Calculated properties

- Cu4Si3 (R-3m): r2SCAN conventional cell volume (hexagonal axes) 1814 Å³, number of formula units Z 18
- PtAuTiMg (F-43m): MACE-MPA-0 (machine-learned potential) conventional cell volume (16 atoms) 265.9 Å³
- CuAg6Au5 (Immm): r2SCAN conventional cell volume (24 atoms) 406.2 Å³, volume per atom 16.93 Å³
- TiS (titanium(II) sulfide) (P6_3/mmc): PBEsol conventional cell volume 57.10 Å³, number of formula units Z 2